Simulation summary

Within r2SCAN and r2SCAN+rVV10, K3NaSn3Se8 (P4/nbm) is found to have a high-frequency dielectric constant of 5.22, an ionic part of the relative permittivity of 3.32, a real part of the refractive index of 2.28, an optical anisotropy Δn of 0.193, a reflectivity below the band gap of 0.153 and an electronic polarizability αe of 62.8 Å³ per formula unit. Y4CoCr3O12 (P-1) was studied in hybrid DFT (HSE06), where its high-frequency dielectric constant equals 4.82, its real part of the refractive index equals 2.20, its optical anisotropy Δn equals 0.036, its reflectivity below the band gap equals 0.140 and its electronic polarizability αe equals 28.9 Å³ per formula unit. Within DFT (r2SCAN), Al5C3N (P63mc) is found to have a high-frequency dielectric constant of 6.47, an ionic part of the relative permittivity of 7.49, a real part of the refractive index of 2.54, an optical anisotropy Δn of 0.128, a reflectivity below the band gap of 0.190 and an electronic polarizability αe of 15.7 Å³ per formula unit. Within r2SCAN and r2SCAN+rVV10, CdZnSe2 (R3m) is found to have a high-frequency dielectric constant of 6.54, an ionic part of the relative permittivity of 3.31, a real part of the refractive index of 2.56, an optical anisotropy Δn of 0.020, a reflectivity below the band gap of 0.192 and an electronic polarizability αe of 15.7 Å³ per formula unit.